Computed values

| Compound | Space group | System | Functional | Remark | Result |
|---|---|---|---|---|---|
| Na5Nd4Si4O16F | I-4 | Cl on O's site, site 8g at 0.11 0.38 0.03 | r2SCAN with HSE06 band edges | - | free-to-bound emission linewidth at room temperature (hole capture in charge state -1) 0.82 eV |
| AgSnO5P | C2/c | interstitial Sn | r2SCAN with HSE06 band edges | further charges may be stable | free-to-bound emission linewidth at room temperature (hole capture in charge state 0) 0.47 eV |
| Zn3P2S8 | P-4n2 | Zn vacancy, site at 0 0 0, multiplicity 2, Wyckoff letter a | r2SCAN with HSE06 band edges | further charges may be stable | FWHM at room temperature of the luminescence from electron capture by a centre of charge -1 0.45 eV |
| tungsten disulfide | P-6m2 | Cl on the S site, Wyckoff site 2h, x = 1/3, y = 2/3, z = 0.08 | r2SCAN+rVV10 with HSE06 band edges | - | free-to-bound emission linewidth at room temperature (hole capture in charge state 0) 0.32 eV |